{"formula": "WC-type VN", "sg": "P-6m2", "xc": "r2SCAN, harmonic", "lowest optical phonon at Γ (negative if imaginary) by r2SCAN [cm⁻¹]": 557, "highest phonon at Γ without the LO shift by r2SCAN [cm⁻¹]": 605, "lowest phonon among the waves that double the cell (negative if imaginary) by r2SCAN [cm⁻¹]": 297, "most imaginary phonon (negative, or 0 if there is none) by r2SCAN [cm⁻¹]": 0, "top of the phonon spectrum by r2SCAN [cm⁻¹]": 687, "mean phonon frequency by r2SCAN [cm⁻¹]": 478}